r²SCAN run on Nb₆CoRh intermetallic [Pm3̄, No. 200] finished: unit-cell volume = 132.9 Å³, number of formula units Z = 1